Simulation summary

Q: What does DFT-HSE06 give for KSrBiF6 (space group P-6)?
A: The cell volume (9 atoms) is 134.3 Å³.

Q: What does DFT-r2SCAN give for orthorhombic Ag₂ZnSn (space group Cmmm, orthorhombic)?
A: The volume of the unit cell (8 atoms) is 150.0 Å³.

Task: estimate the DFT-HSE06 result for cubic ZnPb₃Te₄ (space group P4̄3m, cubic).
Answer: volume of the conventional unit cell 341.8 Å³ and number of formula units Z 1

Q: What does DFT-r2SCAN give for orthorhombic IrCu₃Zn₄ (space group Pmma, orthorhombic)?
A: The conventional cell volume is 205.3 Å³, the number of formula units Z is 2 and the volume per atom is 12.83 Å³.

Q: What does MACE-MPA-0 (machine-learned potential) give for orthorhombic NbCr₃ (space group Immm, orthorhombic)?
A: The unit-cell volume (Z = 2) is 108.5 Å³.

Task: estimate the DFT-PBE result for fcc copper.
Answer: volume of the conventional unit cell (4 atoms) 48.32 Å³ and volume per atom 12.08 Å³

Q: What does optPBE-vdW give for WTe2 (space group R3m)?
A: The volume of the unit cell (hexagonal axes) is 244.7 Å³, the number of atoms in the cell is 9 and the volume per atom is 27.19 Å³.

Q: What does AM05 give for tetragonal NbWMo₂ (space group P4/mmm, tetragonal)?
A: The volume of the unit cell (Z = 1) is 63.38 Å³ and the volume per atom is 15.85 Å³.

Q: What does SCAN give for rhombohedral NaScF₄ (sodium scandium tetrafluoride) (space group R3̄m, rhombohedral)?
A: The cell volume (hexagonal axes) is 214.1 Å³ and the number of atoms in the cell is 18.

Task: estimate the DFT (LDA) result for monoclinic SrAgO₂ (space group C2/m, monoclinic).
Answer: unit cell volume (Z = 4) 233.0 Å³

Q: What does optPBE-vdW give for hexagonal HfVSi (space group P6̄2m, hexagonal)?
A: The unit cell volume (9 atoms) is 145.8 Å³ and the volume per atom is 16.20 Å³.

Task: estimate the r2SCAN+D4+SOC result for orthorhombic K₂AuBr₂Cl₂ (space group Cmmm, orthorhombic).
Answer: unit cell volume 432.1 Å³ and number of atoms in the cell 14

Q: What does DFT-r2SCAN give for Ti4Co2Al3Ga3 (space group I4/mmm)?
A: The unit cell volume is 343.6 Å³ and the number of formula units Z is 2.

Task: estimate the SevenNet-0 (machine-learned potential) result for WC-type MoN (space group P-6m2).
Answer: cell volume 20.52 Å³ and number of formula units Z 1

Task: estimate the DFT-r2SCAN result for rhombohedral NiAl₆TiO₁₂ (space group R3c, rhombohedral).
Answer: unit-cell volume (hexagonal axes) 1068 Å³ and number of formula units Z 6

Task: estimate the DFT-PBEsol result for tetragonal CdNbNi₂ (space group P4/mmm, tetragonal).
Answer: unit-cell volume (4 atoms) 56.59 Å³ and volume per atom 14.15 Å³